r2SCAN run on SrZrN2 in R-3m finished: dE_g/dT at 300 K = 0.77 meV/K, zero-point renormalisation (ZPR) of Eg = -66 meV, band gap renormalization at 300 K = 132 meV, Eg(300 K) − Eg(0 K) = 198 meV, average electronic dielectric constant = 9.10
r2SCAN run on chalcopyrite copper aluminum selenide in I-42d finished: lattice dilation term of the bandgap temperature coefficient at 300 K = -0.12 meV/K, ΔEg from zero-point lattice expansion = -28 meV, band gap shift at 300 K due to zero-point and thermal lattice expansion = -49 meV
r2SCAN run on Mg3MoN4 in Pmn21 finished: phonon-induced slope of Eg(T) at 300 K without thermal expansion = -0.55 meV/K, electron-phonon zero-point renormalization of the band gap (fixed lattice) = -416 meV, phonon-induced band gap shift at 300 K (fixed lattice, including zero-point motion) = -507 meV
r2SCAN run on carborundum in P3m1 finished: dE_g/dT at 300 K = -0.20 meV/K, zero-point renormalisation (ZPR) of Eg = -195 meV, band gap renormalization at 300 K = -221 meV, Eg(300 K) − Eg(0 K) = -26 meV, average electronic dielectric constant = 6.60 [experiment: SiC (zincblende, F-43m): electronic permittivity 6.48]